DFT results

Crystal  Space group  Method  Result
monoclinic SrAg2FeF8  P2/m, monoclinic  r2SCAN+U  electron DOS effective mass 6.0 m_0; CB effective density of states at 300 K 3.7e+20 per cm³; energy offset of the next same-spin conduction band 2.08 eV; mh 11 m_0; valence-band density-of-states effective mass 12 m_0; effective density of states for holes at T = 300 K 1e+21 per cm³
orthorhombic Gd3NSe3  Pnma, orthorhombic  r2SCAN meta-GGA  electron DOS effective mass 0.76 m_0; CB effective density of states at 300 K 1.7e+19 per cm³; energy offset of the next same-spin conduction band 0.09 eV; energy separation to the opposite-spin conduction band minimum 0.01 eV; mh 1.2 m_0; valence-band density-of-states effective mass 0.96 m_0
BiKrF7  P21/c  r2SCAN+rVV10  electron DOS effective mass 3.6 m_0; CB effective density of states at 300 K 1.7e+20 per cm³; ΔE to next CB 0.00 eV; mh 15 m_0; valence-band density-of-states effective mass 15 m_0; effective density of states for holes at T = 300 K 1.5e+21 per cm³
C5H5NCl2  P21/m  r2SCAN+rVV10  electron DOS effective mass 5.5 m_0; CB effective density of states at 300 K 3.2e+20 per cm³; ΔE to next CB 0.08 eV; mh 4.7 m_0; valence-band density-of-states effective mass 8.1 m_0; effective density of states for holes at T = 300 K 5.8e+20 per cm³
monoclinic SrGeP2  C2/c, monoclinic  r2SCAN meta-GGA  electron DOS effective mass 0.95 m_0; CB effective density of states at 300 K 2.3e+19 per cm³; ΔE to next CB 0.00 eV; mh 1.6 m_0; valence-band density-of-states effective mass 3.4 m_0; effective density of states for holes at T = 300 K 1.6e+20 per cm³
orthorhombic Ba2BiMnS5  Cmc21, orthorhombic  r2SCAN+rVV10  electron DOS effective mass 2.4 m_0; CB effective density of states at 300 K 9.1e+19 per cm³; energy offset of the next same-spin conduction band 0.20 eV; mh 8.5 m_0; valence-band density-of-states effective mass 7.7 m_0; effective density of states for holes at T = 300 K 5.4e+20 per cm³
hexagonal trimagnesium dinitride  P63/mmc, hexagonal  r2SCAN meta-GGA  electron DOS effective mass 0.20 m_0; CB effective density of states at 300 K 2.3e+18 per cm³; ΔE to next CB 1.83 eV; mh 3.5 m_0; valence-band density-of-states effective mass 8.2 m_0; effective density of states for holes at T = 300 K 5.9e+20 per cm³
cubic Rb2BiPuO6  Fm-3m, cubic  r2SCAN meta-GGA  electron DOS effective mass 16 m_0; CB effective density of states at 300 K 1.6e+21 per cm³; energy offset of the next same-spin conduction band 0.00 eV; mh 1.7 m_0; valence-band density-of-states effective mass 1.5 m_0; effective density of states for holes at T = 300 K 4.7e+19 per cm³
triclinic SrZnNi(PO4)2  P-1, triclinic  r2SCAN+U  electron DOS effective mass 22 m_0; CB effective density of states at 300 K 2.6e+21 per cm³; energy offset of the next same-spin conduction band 0.07 eV; mh 13 m_0; valence-band density-of-states effective mass 11 m_0; effective density of states for holes at T = 300 K 8.8e+20 per cm³
monoclinic TlNb2PS10  Pc, monoclinic  r2SCAN+rVV10  electron DOS effective mass 3.6 m_0; CB effective density of states at 300 K 1.7e+20 per cm³; ΔE to next CB 0.00 eV; mh 2.4 m_0; valence-band density-of-states effective mass 4.9 m_0; effective density of states for holes at T = 300 K 2.7e+20 per cm³
tetragonal dipotassium zinc diphosphate  P42/mnm, tetragonal  r2SCAN meta-GGA  electron DOS effective mass 0.51 m_0; CB effective density of states at 300 K 9.2e+18 per cm³; ΔE to next CB 0.78 eV; mh 3.6 m_0; valence-band density-of-states effective mass 3.5 m_0; effective density of states for holes at T = 300 K 1.6e+20 per cm³
orthorhombic TCP  Amm2, orthorhombic  r2SCAN meta-GGA  electron DOS effective mass 0.66 m_0; CB effective density of states at 300 K 1.3e+19 per cm³; ΔE to next CB 0.45 eV; mh 2.7 m_0; valence-band density-of-states effective mass 3.8 m_0; effective density of states for holes at T = 300 K 1.8e+20 per cm³
orthorhombic Ag2GaSbS4  Pmn21, orthorhombic  r2SCAN meta-GGA  electron DOS effective mass 0.78 m_0; CB effective density of states at 300 K 1.7e+19 per cm³; ΔE to next CB 0.05 eV; mh 0.92 m_0; valence-band density-of-states effective mass 1.3 m_0; effective density of states for holes at T = 300 K 3.6e+19 per cm³
tetragonal K2NaHTe  P4/mmm, tetragonal  r2SCAN+rVV10  electron DOS effective mass 0.43 m_0; CB effective density of states at 300 K 7.1e+18 per cm³; ΔE to next CB 1.82 eV; mh 0.99 m_0; valence-band density-of-states effective mass 1.9 m_0; effective density of states for holes at T = 300 K 6.7e+19 per cm³
orthorhombic Co6OF11  Amm2, orthorhombic  r2SCAN+U  electron DOS effective mass 11 m_0; CB effective density of states at 300 K 8.8e+20 per cm³; energy offset of the next same-spin conduction band 0.18 eV; energy separation to the opposite-spin conduction band minimum 2.11 eV; mh 20 m_0; valence-band density-of-states effective mass 14 m_0
monoclinic Ba2CaAmO6  P21/c, monoclinic  r2SCAN meta-GGA  electron DOS effective mass 7.4 m_0; CB effective density of states at 300 K 5.1e+20 per cm³; energy offset of the next same-spin conduction band 0.00 eV; energy separation to the opposite-spin conduction band minimum 1.47 eV; mh 11 m_0; valence-band density-of-states effective mass 8.6 m_0
monoclinic sodium titanium(III) diphosphate  P21/c, monoclinic  r2SCAN+U  electron DOS effective mass 10 m_0; CB effective density of states at 300 K 8e+20 per cm³; energy offset of the next same-spin conduction band 0.00 eV; energy separation to the opposite-spin conduction band minimum 0.63 eV; mh 16 m_0; valence-band density-of-states effective mass 8.5 m_0
monoclinic MgSn2Se4  C2/m, monoclinic  r2SCAN+rVV10  electron DOS effective mass 0.41 m_0; CB effective density of states at 300 K 6.7e+18 per cm³; ΔE to next CB 1.63 eV; mh 0.55 m_0; valence-band density-of-states effective mass 1.5 m_0; effective density of states for holes at T = 300 K 4.7e+19 per cm³
C16H14N2O2S  P-1  r2SCAN+rVV10  electron DOS effective mass 8.3 m_0; CB effective density of states at 300 K 6e+20 per cm³; ΔE to next CB 0.26 eV; mh 13 m_0; valence-band density-of-states effective mass 9.3 m_0; effective density of states for holes at T = 300 K 7.1e+20 per cm³
tetragonal BaPb3Br4F4  P4mm, tetragonal  r2SCAN meta-GGA  electron DOS effective mass 0.53 m_0; CB effective density of states at 300 K 9.7e+18 per cm³; ΔE to next CB 0.68 eV; mh 2.5 m_0; valence-band density-of-states effective mass 3.0 m_0; effective density of states for holes at T = 300 K 1.3e+20 per cm³
monoclinic Mo2(PO4)(P2O7)  C2, monoclinic  r2SCAN+U  electron DOS effective mass 13 m_0; CB effective density of states at 300 K 1.2e+21 per cm³; energy offset of the next same-spin conduction band 0.09 eV; mh 44 m_0; valence-band density-of-states effective mass 14 m_0; effective density of states for holes at T = 300 K 1.3e+21 per cm³
tetragonal CePaS4  I41/amd, tetragonal  r2SCAN meta-GGA  electron DOS effective mass 6.8 m_0; CB effective density of states at 300 K 4.4e+20 per cm³; energy offset of the next same-spin conduction band 0.00 eV; mh 17 m_0; valence-band density-of-states effective mass 11 m_0; effective density of states for holes at T = 300 K 8.7e+20 per cm³
orthorhombic Li3AlAs2  Ibam, orthorhombic  r2SCAN meta-GGA  electron DOS effective mass 0.95 m_0; CB effective density of states at 300 K 2.3e+19 per cm³; ΔE to next CB 0.15 eV; mh 0.54 m_0; valence-band density-of-states effective mass 0.87 m_0; effective density of states for holes at T = 300 K 2e+19 per cm³
monoclinic K3CeSc2S6  C2/m, monoclinic  r2SCAN meta-GGA  electron DOS effective mass 1.2 m_0; CB effective density of states at 300 K 3.3e+19 per cm³; energy offset of the next same-spin conduction band 0.17 eV; energy separation to the opposite-spin conduction band minimum 0.05 eV; valence-band density-of-states effective mass 22 m_0; effective density of states for holes at T = 300 K 2.5e+21 per cm³